Computed values

Cu₃AgRhNi [I4/mmm, #139]; PBEsol+DMFT; γ: 26.958 mJ/(mol K²)
Ru₂BiScO₆ [C2/m, #12]; PBEsol+DMFT; γ: 20.74 mJ/(mol K²)
NbP₂ (niobium diphosphide) [C2/m, #12], ε_biax = -1% in the (001) plane; PBEsol+DMFT; γ: 0.357 mJ/(mol K²)
AgCoV₄ [P4/mmm, #123]; PBEsol+DMFT; γ: 23.310 mJ/(mol K²)
VNdO₃ [Pm3̄m, #221]; PBEsol+DMFT; γ: 22.105 mJ/(mol K²)
Cu₄Co₅ [I4/mmm, #139]; PBEsol+DMFT; γ: 242.46 mJ/(mol K²)
CuLaBaS₄ [I4mm, #107]; PBEsol+DMFT; γ: 4.942 mJ/(mol K²)
MgHfPd2 [Fm-3m], +2% biaxial strain in the (111) plane; PBEsol+DMFT; γ: 5.700 mJ/(mol K²)
Co₄ScSb₂ [P4₂/mnm, #136], (100) face, 10.9 Å thick film; PBEsol+DMFT; γ: 95.13 mJ/(mol K²)
AgCo₂Y [P4/mmm, #123], in the ScCo₂Ag lattice; PBEsol+DMFT; γ: 40.04 mJ/(mol K²)
Co₇Nb₂ [C2/m, #12]; PBEsol+DMFT; γ: 61.371 mJ/(mol K²)
RuB (ruthenium monoboride) [P6₃/mmc, #194]; PBEsol+DMFT; γ: 1.340 mJ/(mol K²)
Pt₇Nb [Fm3̄m, #225]; PBEsol+DMFT; γ: 21.848 mJ/(mol K²)
NiVBaAs₂ [I4̄m2, #119]; PBEsol+DMFT; γ: 42.605 mJ/(mol K²)
A15 IrMo₃; PBEsol+DMFT; γ: 11.768 mJ/(mol K²)
Ni₂Ir₇ [P3̄1m, #162]; PBEsol+DMFT; γ: 27.756 mJ/(mol K²)
Ti6AgGe [P-6m2]; PBEsol+DMFT; γ: 26.688 mJ/(mol K²)
Pd6AuAg [P4/mmm], on the lattice of Pd6AuCu; PBEsol+DMFT; γ: 22.144 mJ/(mol K²)
MoV₂O₆ [P4₂/mnm, #136], (001) face, 8.2 Å thick film; PBEsol+DMFT; γ: 15.012 mJ/(mol K²)
AlTiNa₂Te₄ [P3̄m1, #164], periodic 2/2 multilayer; PBEsol+DMFT; γ: 21.768 mJ/(mol K²)
PtPdRb₂O₄ [Amm2, #38], (010) face, 4.9 Å thick film; PBEsol+DMFT; γ: 27.592 mJ/(mol K²)
V [Im-3m], -1.5% uniaxial strain along [111]; PBEsol+DMFT; γ: 5.592 mJ/(mol K²) [experiment: unstrained V (Im-3m): Sommerfeld coefficient = 9.26 mJ/(mol K²) (low-temperature calorimetry)]
Rh₃Cr [Pm3̄m, #221], +2% (001) biaxial strain, out-of-plane dimension fixed; PBEsol+DMFT; γ: 35.956 mJ/(mol K²)
BiFeTi₃Sc₃Sb [P6̄, #174]; PBEsol+DMFT; γ: 56.988 mJ/(mol K²)